CoMn3 (Pm-3m) by HISS (remark: doubtful) => electronic density of states near the Fermi level (within about 0.4 eV) 0.580 states/eV per atom
FeTaAs (Pnma), neutral Ta_Fe, simulation box of 24 atoms by r2SCAN => electronic density of states near the Fermi level (within about 0.4 eV) 0.549 states/eV per atom
Zr2PtPdCu2In2 (P-4m2), neutral In-on-Pd antisite, 32-atom cell by HSE12 => electronic density of states near the Fermi level (within about 0.4 eV) 0.183 states/eV per atom
ordered SrMg2Sn0.5Ge1.5 (P-4m2), neutral V_Mg (site 3 of 3), simulation box of 30 atoms by BEEF-vdW => electronic density of states near the Fermi level (within about 0.4 eV) 0.316 states/eV per atom
Ni9VSc2 (P4/mmm), Zr_V, substituted fraction x = 1/4 by HSE06 => electronic density of states near the Fermi level (within about 0.4 eV) 0.361 states/eV per atom
ZnNiCu2Te4 (I-42m) by LDA => electronic density of states near the Fermi level (within about 0.4 eV) 0.711 states/eV per atom
NbZrC (P-3m1), 4/4 superlattice by SCAN+rVV10 => electronic density of states near the Fermi level (within about 0.4 eV) 0.653 states/eV per atom
ordered WPbS2.5Se1.5 (P3m1) by r2SCAN+rVV10 => electronic density of states near the Fermi level (within about 0.4 eV) 0.404 states/eV per atom